Simulation summary

| Formula | Space group | Case | Method | Remark | Result |
|---|---|---|---|---|---|
| YRh$_2$Ga | #225 | - | DFT (r2SCAN) | - | number of 4p electrons per gallium atom in filled states 2.1; occupied Ga 4p band centre relative to E$_F$ -3.51 eV |
| C$_6$H$_9$ClN$_2$ | #2 | - | r²SCAN+rVV10 shifted to the HSE06 gap | - | refractive index in the long-wavelength limit 1.70; electronic contribution to the dielectric constant 2.89; refractive index at 589 nm 1.73; long-wavelength Δn 0.215; optical anisotropy Δn (589 nm) 0.240; Abbe value 33 |
| Zn$_3$SeTe$_2$ | #44 | - | DFT-PBEsol | - | electron effective mass 0.08 mₑ |
| α-silver gallium oxide | - | point defect F$_\text{O}$, in equilibrium with the competing phases the host would decompose into | r²SCAN with HSE06 band edges | further charges may be stable | formation energy for E$_F$ in the middle of the band gap 0.63 eV |
| Cs$_3$Ce$_3$ThSe$_8$ | #166 | - | r²SCAN+rVV10 shifted to the HSE06 gap | - | absorption threshold for vertical transitions at α = 1 μm⁻¹ 3.12 eV; theoretical absorption edge offset above E$_g$ 0.18 eV; absorption threshold for vertical transitions at α = 10 μm⁻¹ 4.93 eV; α$_{dir}$(589 nm) 0.00 per μm; maximum theoretical PV efficiency for a 0.5-micrometer-thick absorber (direct absorption only) 2.6 % |
| AgCuCdSiTe$_4$ | #82 | (0 0 1) facet | r²SCAN+rVV10 | may be polar | surface energy 0.57 J m-2 |
| monoclinic La$_2$Si$_2$O$_7$(001) with a tetragonal LaCuOS(001) overlayer | - | - | r²SCAN+rVV10 | - | work per unit area to separate the interface into two free surfaces 1.01 J m-2; shortest interatomic distance across the interface 1.88 Å; interfacial dipole energy 0.20 eV |
| cubic barium disilicide | - | point defect Au$_\text{Si}$, 1 out of 16 | r²SCAN+D3(BJ) | doubtful: it includes the strain energy of another functional's geometry | substitution energy E$_{sub}$ -0.87 eV |